Calculations on PaPb2O4Cl in #123 with r2SCAN+rVV10 yield a formation energy per atom of -2.57 eV per atom.